{"formula": "LaMg6Sn2", "sg": "P4/mmm", "xc": "r2SCAN", "states at the Fermi level per eV per atom of its element (La 5d)": 0.64, "states at the Fermi level per eV per atom of its element (La 4f)": 0.12, "states at the Fermi level per eV per atom of its element (Sn 5s)": 0.046, "states at the Fermi level per eV per atom of its element (Sn 5p)": 0.28}
{"formula": "La3Pt2Al4", "sg": "#12", "xc": "r2SCAN", "energy of formation [eV per atom]": -0.9}
{"formula": "Ni2CuIn", "sg": "#139", "xc": "PET-OMat-S (machine-learned potential)", "volume [Å³ per atom]": 13}
{"formula": "RbTmO2", "sg": "#166", "case": "absolute temperature 600 K", "xc": "r2SCAN", "median speed (heat carriers along the worst direction) [km/s]": 1.7, "median lifetime (heat carriers along the worst direction) [ps]": 5.3}
{"formula": "Y2Pt3Si5", "sg": "Ibam", "xc": "r2SCAN", "nearest neighbours (Pt–Si) [Å]": 2.37, "nearest neighbours (Y–Si) [Å]": 2.99}
{"formula": "Ba5Sr6Ca", "sg": "#71", "xc": "r2SCAN", "plasma frequency [eV]": 1.53, "rms Fermi velocity [×10⁵ m/s]": 2.71, "lowest plasma frequency [eV]": 1.35, "highest plasma frequency [eV]": 1.81}
{"formula": "SrVO2H", "sg": "#123", "case": "substitutional Ni impurity at the vanadium site, 1 in every 8 substituted", "xc": "r2SCAN-L", "density of states within about 0.4 eV of the Fermi level [states/eV per atom]": 0.332, "spin polarisation near the Fermi level [%]": 77.48, "net spin moment of the cell [μB]": 14.84, "largest spin moment on one atom [μB]": 1.731}
{"formula": "Ca2P2S6", "sg": "#12", "xc": "r2SCAN", "density [g/cm³]": 2.19, "energy above competing phases [meV/atom]": 61, "cohesive energy [eV/atom]": 4.04}
{"formula": "ScMo2", "sg": "#227", "xc": "r2SCAN", "permittivity at 633 nm (ε1)": -6.5, "permittivity at 633 nm (ε2)": 36}
{"formula": "LaPt6Ge3Si", "sg": "P-6m2", "xc": "r2SCAN", "field gradient Vzz (La) [×10²¹ V/m²]": -6.15, "field gradient's asymmetry (La)": 0.00, "quadrupole coupling size (La) [MHz]": 30.6, "highest NQR line (La) [MHz]": 6.56, "field gradient Vzz (Ge) [×10²¹ V/m²]": -6.07, "field gradient's asymmetry (Ge)": 0.76}
{"formula": "PtRh2Se5", "sg": "#2", "xc": "r2SCAN+rVV10", "density [g/cm³]": 8.61, "energy above competing phases [meV/atom]": 29, "states at Fermi level [per eV per atom]": 0.12}
{"formula": "melt-quenched amorphous Zn-Si-W-O (cation ratio Zn:Si:W = 51:30:19)", "xc": "r2SCAN+rVV10", "remark": "a learned potential made the glass", "Cahill-Pohl minimum thermal conductivity at 300 K [W/(m K)]": 0.76, "Cahill-Pohl minimum thermal conductivity at high temperature [W/(m K)]": 0.82, "longitudinal speed of sound [km/s]": 4.03, "transverse speed of sound [km/s]": 2.15}
{"formula": "CaInF3", "sg": "#160", "xc": "r2SCAN", "volume [Å³ per atom]": 18}
{"formula": "hexagonal lanthanum(0001)/trigonal BaMg2As2(0001)", "xc": "r2SCAN+rVV10 with HSE06 band edges", "remark": "this method failed a lab check: a barrier's change between two metals on one substrate", "electron barrier [eV]": 0.132, "hole barrier [eV]": 1.44}
{"formula": "melt-quenched amorphous germanium-tellurium-selenium (47 at.% Ge, 27 at.% Te and 26 at.% Se)", "xc": "r2SCAN+rVV10", "remark": "a learned potential made the glass", "harmonic heat capacity (100 K) [J/(g K)]": 0.209, "harmonic heat capacity (150 K) [J/(g K)]": 0.242, "harmonic heat capacity (200 K) [J/(g K)]": 0.257, "harmonic heat capacity (250 K) [J/(g K)]": 0.265, "harmonic heat capacity (300 K) [J/(g K)]": 0.269, "harmonic heat capacity (400 K) [J/(g K)]": 0.274}
{"formula": "In0.1875Al0.8125P0.8125Sb0.1875/InAlP (50% In) interface, (001) orientation, at the in-plane lattice constant of GaP0.625Sb0.375", "xc": "HSE06 + SOC", "hole barrier from the first layer into the second [eV]": 0.310, "computed first layer's gap [eV]": 1.743, "computed second layer's gap [eV]": 2.169}